Simulation summary

Calculations on Rb2NaCu2Br6 (C2/m) with r²SCAN+rVV10 yield a saturation magnetization of 0.034 T and a degree of spin polarisation at the Fermi energy of -100 %.
With DFT-r2SCAN, we obtain for the uranium tungsten carbide UW4C4 (P4/m) a saturation magnetization of 0.008 T and a degree of spin polarisation at the Fermi energy of -9 %.
Calculations on the rubidium lanthanum plutonium telluride Rb2LaPuTe4 (P2/m) with r²SCAN+rVV10 yield a saturation magnetization of 0.18 T.
Calculations on Ba6PtSb2N (P21/c) with r²SCAN+rVV10 yield a saturation magnetization of 0.030 T and a degree of spin polarisation at the Fermi energy of 52 %.
With r²SCAN+U, we obtain for Sr2Cu2CoO7 (P1) a saturation magnetization of 0.25 T and a degree of spin polarisation at the Fermi energy of 24 %.
With r²SCAN+U, we obtain for the europium zinc nickel oxide Eu2ZnNiO6 (P21/c) a saturation magnetization of 1.27 T.
Calculations on the rubidium cerium magnesium selenide Rb3Ce3MgSe8 (R-3m) with r²SCAN+rVV10 yield a saturation magnetization of 0.024 T and a degree of spin polarisation at the Fermi energy of 100 %.
With DFT-r2SCAN, we obtain for MnAuZn intermetallic (P-62m) a saturation magnetization of 0.99 T and a degree of spin polarisation at the Fermi energy of -34 %.
With DFT-r2SCAN, we obtain for the iron aluminum carbide Fe4Al2C (I41/amd) a saturation magnetization of 0.29 T and a degree of spin polarisation at the Fermi energy of 22 %.
With DFT-r2SCAN, we obtain for Y5Sc (Cm) a saturation magnetization of 0.25 T and a degree of spin polarisation at the Fermi energy of -4 %.
Calculations on GeV2O6 (P-1) with DFT-r2SCAN yield a saturation magnetization of 0.25 T and a degree of spin polarisation at the Fermi energy of 100 %.
With DFT-r2SCAN, we obtain for VMnAs (Pnma) a saturation magnetization of 0.26 T and a degree of spin polarisation at the Fermi energy of -96 %.